Calculated properties

NbIr2Co in Ama2 by DFT (PBEsol) → conventional cell volume 220.2 Å³, number of atoms in the cell 16
HfPbGeSiO8 in P-1 by PET-MAD-S 1.6 (machine-learned potential) → conventional cell volume (12 atoms) 130.0 Å³
half-Heusler MnCoSb in F-43m by DFT (r2SCAN) → conventional cell volume (12 atoms) 199.7 Å³
Fe₂IrTcO₈ in No. 2 by DFT (r2SCAN) → conventional cell volume (12 atoms) 125.0 Å³
AlB4P5 in R3m by DFT (PBE) → conventional cell volume (hexagonal axes, 30 atoms) 398.7 Å³, volume per atom 13.29 Å³
Y4BiTe3 in R-3m by r²SCAN+D4 → conventional cell volume (hexagonal axes, Z = 3) 710.2 Å³
MgTaVO2F8 in Cm by HSE06+D3(BJ) → conventional cell volume 383.5 Å³, number of formula units Z 2
GdCr6Ga6 in Immm by PBE+U → conventional cell volume (Z = 2) 386.6 Å³
CuCoAl2 in Fm-3m by SevenNet-0 (machine-learned potential) → conventional cell volume 195.5 Å³, number of formula units Z 4
C₅H₅CoN₂S₂ in No. 14 by r²SCAN+rVV10 → conventional cell volume 693.0 Å³, number of atoms in the cell 60
Zn₄B₆O₁₃ in No. 217 by DFT (r2SCAN) → conventional cell volume 415.4 Å³, number of formula units Z 2, volume per atom 9.030 Å³
AuSb(PO₄)₂ in No. 12 by DFT (r2SCAN) → conventional cell volume 360.0 Å³, number of formula units Z 2
RbLuF₄ in No. 123 by DFT (r2SCAN) → conventional cell volume 94.56 Å³, number of atoms in the cell 6
hcp elemental rubidium in No. 194 by SevenNet-0 (machine-learned potential) (remark: doubtful: the result may have an error that comes from the set-up or the analysis) → conventional cell volume (2 atoms) 182.3 Å³
Sr2Au in Pnnm by OFR2 → conventional cell volume (6 atoms) 241.2 Å³, volume per atom 40.20 Å³
MgYZn2 in Fm-3m by PET-MAD-S 1.6 (machine-learned potential) → conventional cell volume (Z = 4) 314.9 Å³, volume per atom 19.68 Å³
BaSr₂Al₂MoO₉ in No. 164 by rMS-RPBEl → conventional cell volume 180.2 Å³, number of formula units Z 1, volume per atom 12.02 Å³
TiO₃ in No. 194 by hybrid DFT (HSE06) → conventional cell volume 109.6 Å³, number of formula units Z 2, volume per atom 13.70 Å³
PbGa₂S₂Se₂ in No. 66 by DFT (r2SCAN) → conventional cell volume (28 atoms) 704.8 Å³
W2MoO9 in Cmm2 by DFT (r2SCAN) → conventional cell volume 366.2 Å³, number of atoms in the cell 24
Cd₅Mg₂STe₆ in No. 8 by DFT (r2SCAN) → conventional cell volume 927.6 Å³, number of atoms in the cell 28
half-Heusler hafnium nickel stannide in No. 216 by PET-MAD-S 1.6 (machine-learned potential) → conventional cell volume (12 atoms) 223.2 Å³
MgTi₂Sn in No. 123 by DFT (r2SCAN) → conventional cell volume 74.59 Å³, number of formula units Z 1
tin(IV) oxide (SnO₂) in No. 56 by DFT (r2SCAN) → conventional cell volume 433.4 Å³, number of formula units Z 8, volume per atom 18.06 Å³
VMnIr₆ in No. 187 by DFT (r2SCAN) → conventional cell volume 110.7 Å³, number of atoms in the cell 8, volume per atom 13.84 Å³
LiWS₂ in No. 2 by DFT (r2SCAN) → conventional cell volume 246.4 Å³, number of atoms in the cell 16
AlSb2O4Br in P4/mmm by vdW-DF → conventional cell volume (8 atoms) 128.5 Å³
NaAuICl in No. 160 by SevenNet-0 (machine-learned potential) → conventional cell volume (hexagonal axes) 456.2 Å³, number of atoms in the cell 12
perovskite caesium calcium fluoride by SevenNet-l3i5 (machine-learned potential) → conventional cell volume 96.13 Å³, number of atoms in the cell 5
ScSeF in No. 194 by DFT (PBEsol) → conventional cell volume (Z = 2) 93.00 Å³, volume per atom 15.50 Å³
Rb₂P₃N₃ in No. 69 by PET-OMat-S+D3(BJ) (machine-learned potential) (remark: doubtful: it relaxed to a cell whose proportions differ from the given one's by over 8%) → conventional cell volume (32 atoms) 763.3 Å³
Na₂ThCl₆ in No. 136 by r²SCAN+rVV10 → conventional cell volume (Z = 2) 513.4 Å³